Calculated properties

Calculations on interstitial H in NaMgGa4 (Immm) with DFT (r2SCAN) yield a binding energy of a single interstitial H atom of -0.23 eV, a lattice volume expansion due to a single hydrogen interstitial of 6.2 Å3 and a M$_{tot}$(host cell + one H atom) − M$_{tot}$(host cell) of 0.00 μB. Calculations on the hydrogen interstitial (H$_{\mathrm{i}}$) in cubic Ce$_{6}$Pd$_{16}$Al$_{7}$ (Fm-3m) with DFT (r2SCAN) yield a binding energy of a single interstitial H atom of 1.25 eV, a lattice volume expansion due to a single hydrogen interstitial of 2.6 Å3 and a M$_{tot}$(host cell + one H atom) − M$_{tot}$(host cell) of 0.00 μB.